compound & space group & theory & result \\
\hline
Al3 N1 P2 & P6$_{3}$mc, #186 & PBEsol & cell volume V (Z = 2) 201.5 Å³ \\
Ag2 Ca1 Ge1 & R-3m, #166 & PET-OMAD-S (machine-learned potential) & cell volume (hexagonal axes, 12 atoms) 247.3 Å³ \\
Lu1 O8 V2 Y1 & I-4, #82 & PBEsol & volume of the conventional unit cell (24 atoms) 273.7 Å³ \\
ilmenite-type sodium bismuthate(V) & - & SevenNet-l3i5 (machine-learned potential) & volume of the conventional unit cell (hexagonal axes) 454.7 Å³; number of formula units Z 6 \\
Cd1 Cu2 Ge1 Se2 Te2 & Fmm2, #42 & r2SCAN+rVV10 & cell volume 812.8 Å³; number of atoms in the cell 32; volume per atom 25.40 Å³ \\
In1 Mg2 Pd1 & F-43m, #216 & PBEsol & unit cell volume 287.9 Å³; number of atoms in the cell 16 \\
Ba1 N2 O2 Si2 & Pbcn, #60 & r2SCAN+rVV10 & conventional cell volume 366.8 Å³; number of atoms in the cell 28 \\
ordered Sn$_{0.25}$Si$_{0.75}$ & P3m1, #156 & r²SCAN & unit-cell volume 93.83 Å³; number of atoms in the cell 4 \\
MgSc2B6 & P6/mmm & PET-MAD-S 1.6 (machine-learned potential) & unit-cell volume 88.81 Å³; number of formula units Z 1 \\
Mo1 S8 Ta2 Ti1 & Pmm2, #25 & PBE+D3(BJ) & cell volume V (12 atoms) 219.6 Å³; volume per atom 18.30 Å³ \\
L12 MnNi3 & Pm-3m & r²SCAN & volume of the conventional unit cell (Z = 1) 44.68 Å³ \\
Be3 O4 Zn1 & Amm2, #38 & MACE-MPA-0 (machine-learned potential) & unit cell volume 138.4 Å³; number of formula units Z 2 \\
Sc3As2Te & P63/mmc & r²SCAN & cell volume 264.5 Å³; number of formula units Z 2; volume per atom 22.04 Å³ \\
cubic potassium hexabromostannate & Fm-3m, #225 & PBE & cell volume V (Z = 4) 1277 Å³ \\
S1 Sc6 Se5 & C2/m, #12 & r²SCAN & unit cell volume 482.2 Å³; number of formula units Z 2; volume per atom 20.09 Å³ \\
Y2Pt4Ga5 & Fmmm & r²SCAN & unit-cell volume (44 atoms) 799.9 Å³ \\